{"formula": "La4CoSb2", "sg": "#65", "xc": "SevenNet-0 (machine-learned potential)", "remark": "doubtful: it relaxed to a cell whose proportions differ from the given one's by over 8%", "unit cell volume (Z = 2) [Å³]": 420.4}
{"formula": "La2Sc", "sg": "Cmcm", "xc": "rev-vdW-DF2", "unit cell volume [Å³]": 396.7, "number of atoms in the cell": 12, "volume per atom [Å³]": 33.06}
{"formula": "MgSi2B2O8", "sg": "Pnma", "xc": "r²SCAN", "unit cell volume (52 atoms) [Å³]": 508.6}
{"formula": "Sr6CTeCl6", "sg": "#123", "xc": "PET-OMat-S (machine-learned potential)", "unit cell volume (14 atoms) [Å³]": 450.4, "volume per atom [Å³]": 32.17}
{"formula": "SnPbTe2", "sg": "P4/mmm", "xc": "rVV10+SOC", "unit cell volume [Å³]": 139.0, "number of atoms in the cell": 4}
{"formula": "Cd2Hg2S3Te", "sg": "P3m1", "xc": "Stillinger-Weber (force field)", "unit cell volume [Å³]": 215.6, "number of atoms in the cell": 8}
{"formula": "green phase BaY2CuO5", "xc": "HSEsol", "unit cell volume [Å³]": 476.3, "number of formula units Z": 4, "volume per atom [Å³]": 13.23}
{"formula": "ZnIn2Te2Se2", "sg": "#5", "xc": "MACE-MPA-0 (machine-learned potential)", "unit cell volume [Å³]": 447.8, "number of atoms in the cell": 14}
{"formula": "PdO2", "sg": "#62", "xc": "r²SCAN+rVV10", "unit cell volume (24 atoms) [Å³]": 264.5, "volume per atom [Å³]": 11.02}
{"formula": "gray tin (Sn)", "xc": "optB88-vdW", "unit cell volume (8 atoms) [Å³]": 298.2}
{"formula": "monoclinic benzene (C6H6)", "xc": "r²SCAN+D3(BJ)-ATM", "unit cell volume (Z = 2) [Å³]": 223.3}
{"formula": "Sc2PdCu2", "sg": "#139", "xc": "PET-MAD-S 1.6 (machine-learned potential)", "unit cell volume [Å³]": 160.7, "number of formula units Z": 2}